DFT results

Task: estimate the DFT (r2SCAN) result for Sc2SbBr2 (P-3m1).
Answer: net moment per formula unit 0.00 μB

Task: estimate the optB88-vdW result for tetragonal Ti$_{3}$MnFe$_{2}$ (P4/mmm) (remark: doubtful).
Answer: net moment per formula unit 0.25 μB

Task: estimate the DFT (r2SCAN) result for tetragonal Ni$_{9}$InSn$_{2}$ (P4/mmm).
Answer: net moment per formula unit 1.24 μB

Q: What does r2SCAN+rVV10 give for orthorhombic BiIn$_{2}$SbS$_{6}$ (Pmn2$_{1}$)?
A: The net moment per formula unit is 0.00 μB.

Q: What does optB86b-vdW give for cubic SnO (P2$_{1}$3)?
A: The net moment per formula unit is 0.00 μB.

Task: estimate the RPBE result for 2-MnP$_{4}$.
Answer: net moment per formula unit 0.00 μB

Task: estimate the DFT (r2SCAN) result for orthorhombic LiCrHfO$_{4}$ (Imma).
Answer: net moment per formula unit 0.00 μB

Task: estimate the r2SCAN+U result for monoclinic Co$_{2}$P$_{3}$O$_{10}$ (P2$_{1}$/m).
Answer: net moment per formula unit 0.00 μB

Task: estimate the DFT (r2SCAN) result for LiMg2Pd3Sb3 (Imm2).
Answer: net moment per formula unit 0.00 μB

Task: estimate the r2SCAN+U result for tetragonal MgNiO$_{2}$ (P4/mmm).
Answer: net moment per formula unit 0.00 μB

Task: estimate the DFT-PBEsol result for trigonal Cr$_{4}$Zn$_{2}$CP (P$\bar{3}$m1) (remark: doubtful).
Answer: net moment per formula unit 0.27 μB

Task: estimate the LDA (VWN) result for trigonal TiPt$_{2}$Se$_{4}$Te$_{2}$ (P$\bar{3}$m1).
Answer: net moment per formula unit 0.00 μB

Task: estimate the r2SCAN+rVV10 result for MnS (P4/nmm).
Answer: net moment per formula unit 0.00 μB

Q: What does r2SCAN+U give for orthorhombic CrBO$_{3}$ (Pnma)?
A: The net moment per formula unit is 0.00 μB.

Task: estimate the hybrid DFT (HSE06) result for NaGaO2 (Pna21).
Answer: net moment per formula unit 0.00 μB

Task: estimate the DFT (r2SCAN) result for hexagonal YNiPt$_{4}$ (P$\bar{6}$m2).
Answer: net moment per formula unit 0.00 μB

Task: estimate the DFT (r2SCAN) result for orthorhombic CaCoC$_{2}$ (Amm2).
Answer: net moment per formula unit 0.00 μB

Q: What does rev-vdW-DF2 give for tetragonal MnNi (P4/mmm) (remark: in its own antiferromagnetic order)?
A: The net moment per formula unit is 0.00 μB.

Q: What does PBE+U give for cubic Ba$_{2}$ZrMnO$_{6}$ (Fm$\bar{3}$m)?
A: The net moment per formula unit is 0.00 μB.

Task: estimate the DFT (r2SCAN) result for hexagonal BaCdOSe (P6$_{3}$mc).
Answer: net moment per formula unit 0.00 μB

Task: estimate the DFT-PBE result for orthorhombic Li$_{3}$AuS$_{2}$ (Ibam).
Answer: net moment per formula unit 0.00 μB

Q: What does DFT-PBEsol give for rhombohedral Sb$_{2}$MnFeO$_{6}$ (R3) (remark: another spin order may be lower)?
A: The net moment per formula unit is 1.0 μB.

Q: What does DFT (r2SCAN) give for tetragonal BeCN$_{2}$ (I$\bar{4}$m2)?
A: The net moment per formula unit is 0.00 μB.

Q: What does DFT (LDA) give for trigonal NbMoCo$_{8}$Al$_{2}$ (P3m1) (remark: another spin order may be lower)?
A: The net moment per formula unit is 1.64 μB.

Q: What does DFT (r2SCAN) give for tetragonal Ti$_{2}$WRu$_{4}$Si (P4/mmm)?
A: The net moment per formula unit is 0.00 μB.

Task: estimate the SCAN result for NiAs-type CrTe.
Answer: net moment per formula unit 4.0 μB

Q: What does r2SCAN+rVV10 give for ZrSbAs (P2/m)?
A: The net moment per formula unit is 0.00 μB.

Q: What does DFT (r2SCAN) give for monoclinic NaBa$_{2}$VO$_{5}$ (Cc)?
A: The net moment per formula unit is 0.00 μB.

Q: What does hybrid DFT (HSE06) give for CrFBr2 (Immm) (remark: other calculations of this phase find no net moment)?
A: The net moment per formula unit is 3.0 μB.

Task: estimate the DFT (r2SCAN) result for monoclinic La$_{2}$AlGe$_{2}$ (C2/c).
Answer: net moment per formula unit 0.67 μB

Q: What does r2SCAN+D4 give for monoclinic CdC$_{4}$N$_{2}$H$_{14}$Br$_{4}$ (P2$_{1}$/c)?
A: The net moment per formula unit is 0.00 μB.

Q: What does r2SCAN+rVV10 give for SmMgTl (P-62m) (remark: 4f moments left out)?
A: The net moment per formula unit is 0.00 μB.